DFT results

Calculations on Dy4HgSe2 (R-3m) with r²SCAN+rVV10 (remark: 4f moments left out; the magnetic order is undecided) yield a total magnetic moment per formula unit of 0.83 μB.

Calculations on tetragonal InAlSe2S (I4_1/amd, #141) with r²SCAN+rVV10 yield a net magnetic moment per formula unit of 0.00 μB.

Calculations on orthorhombic CdZn4O5 (Cmc2_1, #36) with DFT (r2SCAN) yield a net moment per formula unit of 0.00 μB.

With BLYP, we obtain for trigonal CaInFeF6 (P312, #149) (remark: another spin order may be lower) a total magnetic moment of 5.00 μB per formula unit.

Calculations on orthorhombic Ca6Pd5 (Immm, #71) with DFT (r2SCAN) yield a magnetic moment of 0.00 μB per formula unit.

Calculations on orthorhombic MnFePtNi5 (Amm2, #38) with DFT (PBE) (remark: another spin order may be lower) yield a net moment of 10.01 μB/formula unit.

Calculations on cubic CoBeP (F-43m, #216) with DFT (r2SCAN) (remark: the magnetic order is undecided) yield a net moment of 0.00 μB per formula unit.

With r²SCANh, we obtain for lambda-Ta2O5 (Pbam, #55) a total magnetic moment of 0.00 μB/formula unit.

Calculations on Zn2Mn3O8 (P63mc) with DFT (r2SCAN) yield a net moment of 9.00 μB per formula unit.

Calculations on GdAlO3 (R-3c) with DFT (PBEsol) (remark: other calculations of this phase find no net moment) yield a total spin moment per formula unit of 7.0 μB.

Calculations on RaAl2Te4 (Cccm) with r²SCAN+rVV10 yield a net moment per formula unit of 0.00 μB.

With r²SCAN+rVV10, we obtain for Tl2PbSb (Pbcm) a magnetic moment of 0.00 μB/formula unit.

With r²SCAN+rVV10, we obtain for trigonal Hf20TlC16Sb8 (P-3m1, #164) a total spin moment of 0.00 μB per formula unit.

With rev-vdW-DF2, we obtain for orthorhombic HgSbAs (I2_12_12_1, #24) a net moment of 0.00 μB per formula unit.

With DFT (PBE), we obtain for monoclinic RuCo2Cu (Cm, #8) (remark: another spin order may be lower) a net magnetic moment of 3.76 μB/formula unit.

Calculations on orthorhombic La5C2I9 (Iba2, #45) with r²SCAN+rVV10 yield a magnetic moment of 0.00 μB/formula unit.

Calculations on rhombohedral YFeO3 (R-3, #148) with hybrid DFT (HSE06) yield a net magnetic moment of 0.00 μB/formula unit.

With PBE+U, we obtain for tetragonal NaFe2F6 (P4_2/mnm, #136) a magnetic moment of 0.00 μB/formula unit.

Calculations on trigonal Ti2NbO6 (P-31m, #162) with DFT (r2SCAN) yield a magnetic moment of 1.00 μB per formula unit.

With DFT (r2SCAN), we obtain for NpCo2 (R3m) a magnetic moment of 0.00 μB per formula unit.

Calculations on tetragonal LaNi2B2 (I4/mmm, #139) with DFT (r2SCAN) yield a net moment of 0.00 μB per formula unit.

With DFT (r2SCAN), we obtain for hexagonal LiNbMoB6 (P-6m2, #187) a total magnetic moment of 0.00 μB per formula unit.

With r²SCAN+rVV10, we obtain for tetragonal KNaSr2Ru6As6 (P4mm, #99) a net magnetic moment of 0.00 μB per formula unit.

With DFT (PBEsol), we obtain for tetragonal HgCr2O4 (I4_1/amd, #141) a total spin moment of 0.00 μB/formula unit.